Simulation summary

formula, space group, functional, result
Rh2Ca3P2, "Pbcm, No. 57", DFT-r2SCAN, Ca-3d N(EF) per eV per Ca atom 0.14; Rh-4d N(EF) per eV per Rh atom 0.22; P-3p N(EF) per eV per P atom 0.16
InAu3Sr2, "Fmmm, No. 69", DFT-r2SCAN, Sr-4d N(EF) per eV per Sr atom 0.54; Au-5d N(EF) per eV per Au atom 0.077; In-5s N(EF) per eV per In atom 0.060; In-5p N(EF) per eV per In atom 1.33
PaMn2Se6, "C2/m, No. 12", r²SCAN+rVV10, Mn-3d N(EF) per eV per Mn atom 0.44; Pa-6d N(EF) per eV per Pa atom 0.17; Pa-5f N(EF) per eV per Pa atom 0.60; Se-4p N(EF) per eV per Se atom 0.40
MnCrTa4, "P4/mmm, No. 123", DFT-r2SCAN, Ta-5d N(EF) per eV per Ta atom 0.43; Cr-3d N(EF) per eV per Cr atom 0.98; Mn-3d N(EF) per eV per Mn atom 0.39
LaSc2Fe, P4/mmm, DFT-r2SCAN, La-5d N(EF) per eV per La atom 1.47; La-4f N(EF) per eV per La atom 0.18; Sc-3d N(EF) per eV per Sc atom 0.71; Fe-3d N(EF) per eV per Fe atom 1.41
SnAu3Ag6, "P21/m, No. 11", DFT-r2SCAN, Ag-4d N(EF) per eV per Ag atom 0.048; Au-5d N(EF) per eV per Au atom 0.068; Sn-5s N(EF) per eV per Sn atom 0.10; Sn-5p N(EF) per eV per Sn atom 0.56
Ga5Rh4Ru, "P4/mmm, No. 123", DFT-r2SCAN, Ru-4d N(EF) per eV per Ru atom 0.51; Rh-4d N(EF) per eV per Rh atom 0.27; Ga-4s N(EF) per eV per Ga atom 0.042; Ga-4p N(EF) per eV per Ga atom 0.081
ZrZnGaAl, Pmmm, DFT-r2SCAN, Zr-4d N(EF) per eV per Zr atom 0.50; Zn-3d N(EF) per eV per Zn atom 0.010; Ga-4s N(EF) per eV per Ga atom 0.010; Ga-4p N(EF) per eV per Ga atom 0.13; Al-3p N(EF) per eV per Al atom 0.12
Al2Pd4TiHf, "P-6m2, No. 187", DFT-r2SCAN, Hf-5d N(EF) per eV per Hf atom 0.86; Ti-3d N(EF) per eV per Ti atom 1.67; Pd-4d N(EF) per eV per Pd atom 0.16; Al-3p N(EF) per eV per Al atom 0.72
CuPtFe2, "P4/mmm, No. 123", DFT-r2SCAN, Fe-3d N(EF) per eV per Fe atom 0.67; Pt-5d N(EF) per eV per Pt atom 0.21; Cu-3d N(EF) per eV per Cu atom 0.16
Cu2YbCa2O4Br2, "I4/mmm, No. 139", r²SCAN+U+rVV10, Ca-3d N(EF) per eV per Ca atom 0.012; Yb-5d N(EF) per eV per Yb atom 0.005; Yb-4f N(EF) per eV per Yb atom 4.89; Cu-3d N(EF) per eV per Cu atom 0.21; O-2p N(EF) per eV per O atom 0.10; Br-4p N(EF) per eV per Br atom 0.004
SnMgY, "P-62m, No. 189", DFT-r2SCAN, Y-4d N(EF) per eV per Y atom 0.92; Sn-5s N(EF) per eV per Sn atom 0.013; Sn-5p N(EF) per eV per Sn atom 0.13
Zn4Ir3Ni, "I4/mmm, No. 139", DFT-r2SCAN, Ni-3d N(EF) per eV per Ni atom 0.59; Ir-5d N(EF) per eV per Ir atom 0.78; Zn-3d N(EF) per eV per Zn atom 0.025
Y2ScSe3, Immm, DFT-r2SCAN, Y-4d N(EF) per eV per Y atom 0.78; Sc-3d N(EF) per eV per Sc atom 1.17; Se-4p N(EF) per eV per Se atom 0.073
Sn2Au8Ca, "Immm, No. 71", DFT-r2SCAN, Ca-3d N(EF) per eV per Ca atom 0.21; Au-5d N(EF) per eV per Au atom 0.076; Sn-5s N(EF) per eV per Sn atom 0.10; Sn-5p N(EF) per eV per Sn atom 0.49
V12CuGa3, Pmmm, DFT-r2SCAN, V-3d N(EF) per eV per V atom 1.11; Cu-3d N(EF) per eV per Cu atom 0.22; Ga-4s N(EF) per eV per Ga atom 0.018; Ga-4p N(EF) per eV per Ga atom 0.26